rev-vdW-DF2 run on monoclinic WInOBr4 in C2/m, #12, -4.5% equibiaxial strain in (100) finished: largest W–ligand distance in the first coordination shell = 1.818 Å, ε_zz (z normal to the (100) plane) = 3.144 %
DFT-r2SCAN run on monoclinic WMoP2Sb2 in Cm, #8, -2.4% equibiaxial strain in (001) finished: largest W–ligand distance in the first coordination shell = 2.770 Å, ε_zz (z normal to the (001) plane) = 1.873 %
r²SCAN+D3(BJ) run on TaW3Se8 in Imm2 finished: largest W–ligand distance in the first coordination shell = 2.543 Å